DFT results

MnCo2Al (Fm-3m) | HISS | total magnetic moment per atom: 1.87 μB/atom [measured: saturation moment per atom = 1.01 μB (bulk)]
Ir₂SnO₆ (#162) | r2SCAN+rVV10 (remark: the magnetic order is undecided) | total magnetic moment per atom: 0.22 μB/atom
Rh₂SrH₇ (#65) | r2SCAN meta-GGA | total magnetic moment per atom: 0.00 μB/atom
Sn₈Be₇MgSb₁₆ (#82) | HSEsol | total magnetic moment per atom: 0.00 μB/atom
Am₅As₂O₁₀Cl (#12) | r2SCAN meta-GGA | total magnetic moment per atom: 0.00 μB/atom
Al₅Ni₃Hf₂ (#36) | r2SCAN meta-GGA | total magnetic moment per atom: 0.00 μB/atom
V₂MnO₅ (#63) | r2SCAN meta-GGA | total magnetic moment per atom: 0.00 μB/atom
monoclinic TiBa₂O₄ | r2SCAN meta-GGA | total magnetic moment per atom: 0.00 μB/atom
GdMo2Al4 (I4/mmm) | r2SCAN meta-GGA | total magnetic moment per atom: 1.01 μB/atom
Ga₂Fe₃ (#166) | EV93 | total magnetic moment per atom: 1.20 μB/atom
PdCd₂Rb₃F₉ (#164) | r2SCAN meta-GGA | total magnetic moment per atom: 0.00 μB/atom
CuEu₂H₆ (#164) | HSE06 hybrid DFT | total magnetic moment per atom: 1.50 μB/atom
Ru₅CoZr₂B₂ (#127) | r2SCAN meta-GGA | total magnetic moment per atom: 0.31 μB/atom
C₁₂N₂Br₂F₈ (#14) | r2SCAN+D4 | total magnetic moment per atom: 0.00 μB/atom
VTi₃S₃Se₅ (#156), +3% uniaxial strain along [1-100] | rev-vdW-DF2 | total magnetic moment per atom: 0.06 μB/atom
NbCoSr₃O₇ (#41) | HSE06 hybrid DFT | total magnetic moment per atom: 0.00 μB/atom
Zn₂Y₂O₅ (#43) | r2SCAN meta-GGA | total magnetic moment per atom: 0.00 μB/atom
MnCl₂·2H₂O (#12) | r2SCAN+U+rVV10 | total magnetic moment per atom: 0.00 μB/atom
AlFe₃Mn₄ (#71) | r2SCAN meta-GGA | total magnetic moment per atom: 0.00 μB/atom
Zn₂AuBa₈ (#12) | r2SCAN meta-GGA | total magnetic moment per atom: 0.05 μB/atom
GaFe₂YGe (#107) | revTPSS | total magnetic moment per atom: 0.00 μB/atom
Cr2Se2ClI (Pmm2), +2% biaxial strain in the (001) plane | HSE06 hybrid DFT | total magnetic moment per atom: 1.00 μB/atom
Cr₃AlZn₂S₈ (#166) | r2SCAN meta-GGA | total magnetic moment per atom: 0.00 μB/atom
Ga₅Co₈Fe₃ (#166) | r2SCAN meta-GGA | total magnetic moment per atom: 0.00 μB/atom